LiAgGeF₆ (space group P3̄1c) by r2SCAN → enthalpy of formation -2.50 eV atom⁻¹
amorphous Si-doped Ga₂O₃ (15 cation % Si) by r²SCAN+rVV10 (remark: a learned potential made the glass) → mass per unit volume 4.785 g cm⁻³, E-modulus 108.960 GPa, average cation coordination number 4.492, bond length (mean) 1.857 Å, formation energy -2.155 eV atom⁻¹
Fr2AgBr5 (space group I4mm) by r²SCAN+SOC → spin splitting of the valence band 26 meV, VB spin-splitting coefficient α 0.23 eV Å, conduction band spin-splitting energy 25 meV
Mg2SeS (space group P-4m2) by r2SCAN → Kurtz–Perry effective second-harmonic generation coefficient dKP 1.93 pm/V, max. d_SHG (all polarizations parallel) 2.64 pm/V, Miller coefficient 0.071 pm/V
ZnWN2 (space group P63mc), electrons by HSE06+SOC → (PF/τ)_max (300 K, abs(S) ≥ 100 μV/K) 15 ×10¹⁰ W/(m K² s)
PbCdIn₂Cl₆ (space group P4mm) by r²SCAN+SOC → spin splitting of the valence band 0.00 meV, VB spin-splitting coefficient α 0.06 eV Å, conduction band spin-splitting energy 93 meV, CB spin-splitting coefficient α 0.45 eV Å
Rb₃VCl₇ (space group P4/mbm) by r²SCAN+U+rVV10 → NV (300 K) 4.4e+20 cm^-3, energy separation to the next valence band of the same spin 0.00 eV, absolute VBM↑–VBM↓ separation 0.12 eV
CuOsF₆ (space group P3̄1c) by r²SCAN+U → per-atom electron population of the occupied Cu(3d) states 9.7, occupied Cu 3d band centre relative to the VBM -1.09 eV, per-atom electron population of the occupied Os(5d) states 5.1, occupied Os 5d band centre relative to the VBM -5.29 eV, per-atom electron population of the occupied F(2p) states 5.5, occupied F 2p band centre relative to the VBM -5.72 eV
a-Hf₂Si₂N₂O₅, Clᵢ center, mean over sites by HSE06 (remark: this method failed its lab check in oxides; a learned potential made the glass) → ε(0/+1) − Ev 1.44 eV, Ec − ε(0/+1) 2.95 eV, ε(−1/0) − Ev 1.20 eV, Ec − ε(−1/0) 3.18 eV, ε(−1/+1) − Ev 1.32 eV, Ec − ε(−1/+1) 3.07 eV
LiNbO3-type ZnTiO3 (space group R3c), In substituting for Zn, 1 in 8 by r²SCAN+rVV10 → net spin magnetization integrated over the cell 1 μB, maximum site-projected spin moment 0.128 μB
Mg₂Cd₂TeSe₃ (space group C2) by HSE06 → high-frequency dielectric constant 5.28, RI 2.30, Δn 0.004, reflectance R (hν < Eg) 0.155, electronic part of the polarisability (αel) 32.3 Å³ per formula unit
Na₅VO₅ (100) surface (space group Pbcm), outermost layer a half-occupied layer of Na₂O₂, subsurface 2 O, from the bulk band edges by r2SCAN → E_vac − E_CBM 1.44 eV
Mg₅Ga (space group Cmmm) by r2SCAN → spectral width of the indefinite-permittivity range 0.00 eV, mean imaginary dielectric constant ε₂ due to interband transitions at wavelengths of 800 to 2500 nm 61
P4/nmm NaMgAs(101) on Fd-3m Si(110), fit 3 by r²SCAN+rVV10 → work of separation (WoS) 0.761 J m⁻², closest atomic contact across the interface 2.36 Å, interface dipole Δ -1.87 eV
ordered LiTa₀.₅Nb₂.₅O₈ (space group P1) by PBEsol (remark: without LO-TO splitting) → ω_max(Γ) 880 cm^-1
BaYCuS3 (space group Cmcm) by r2SCAN → volume per atom 23.1 Å3/atom
Y₂PtSi₂ (201̄) surface (space group C2/m) by r2SCAN → surface formation energy 1.02 J m⁻²
ordered Ta₀.₅Nb₁.₅Se (space group P4mm) by LDA → calculated E_gap 0.00 eV
Sr₅Pd₃ (space group I4/mcm) by r2SCAN → closest Pd–Pd contact distance 2.76 Å, shortest Sr–Pd bond length 3.21 Å
NiGaAlO₄ (space group Imma) by Meep, on r²SCAN with the gap of HSE06 → wire-grid PER at 248 nm 5.9 dB, WGP transmittance at 248 nm 78 %
beta-Ga2O3 (space group C2/m), N on O's site next to Zn on Ga's site by HSE06 → binding energy Eb (energy released on pairing) for Fermi energy at mid-gap 0.03 eV, binding energy Eb (energy released on pairing) for Fermi energy at the conduction band edge -0.73 eV, binding energy Eb (energy released on pairing) for neutral defects 1.14 eV
TaV₃C₂ (space group Imma) by r2SCAN → electronic density of states N(EF) with SO coupling 0.65 per eV per atom, E_coh (SOC) 6.60 eV atom⁻¹
Ba₂CeZrS₆ (space group P2₁/c) by r²SCAN+rVV10 → main component Vzz of the EFG tensor at Ba -4.13 ×10²¹ V/m², (Vxx − Vyy)/Vzz at the Ba site 0.67, unsigned quadrupole coupling constant (QCC) of Ba 23.6 MHz, highest Ba NQR frequency 12.6 MHz, main component Vzz of the EFG tensor at Ce 1.53 ×10²¹ V/m², (Vxx − Vyy)/Vzz at the Ce site 0.38
Bi2O2Te (space group I4/mmm), interstitial H by the study of a defect (r²SCAN, against HSE06's band edges) → formation energy of the defect with the Fermi level at mid-gap, under growth conditions that favour it 1.14 eV